First-principles data

2H-barium nickel trioxide / r2SCAN+rVV10 / total magnetic moment per formula unit 0.00 μB
IrPd<sub>2</sub>Al<sub>2</sub>Pb (#123) / r2SCAN / net magnetic moment 0.00 μB/formula unit